First-principles data

r²SCAN gives monoclinic NiAuSn₄ (P2₁/c, #14) a plasma frequency of 4.18 eV, a rms Fermi velocity of 6.56 ×10⁵ m/s, a resistivity times mean free path of 20.1 ×10⁻¹⁶ Ω m², a lowest plasma frequency of 3.60 eV, a highest plasma frequency of 4.97 eV and a resistivity times mean free path along best axis of 15.5 ×10⁻¹⁶ Ω m².

r²SCAN gives BiRh2O5 (Pnma) a plasma frequency of 1.87 eV, a rms Fermi velocity of 2.14 ×10⁵ m/s, a resistivity times mean free path of 32.6 ×10⁻¹⁶ Ω m², a lowest plasma frequency of 1.18 eV, a highest plasma frequency of 2.50 eV and a resistivity times mean free path along best axis of 20.3 ×10⁻¹⁶ Ω m².

r2SCAN+rVV10 gives rhombohedral CaScBi₂ (R3̄m, #166) a plasma frequency of 3.40 eV, a rms Fermi velocity of 5.50 ×10⁵ m/s, a resistivity times mean free path of 25.0 ×10⁻¹⁶ Ω m², a lowest plasma frequency of 2.62 eV, a highest plasma frequency of 3.73 eV and a resistivity times mean free path along best axis of 20.3 ×10⁻¹⁶ Ω m².

r²SCAN gives cubic V₂CrRu (Fm3̄m, #225) a plasma frequency of 4.28 eV, a rms Fermi velocity of 4.11 ×10⁵ m/s, a resistivity times mean free path of 12.2 ×10⁻¹⁶ Ω m² and a spin polarisation of current of 22 %.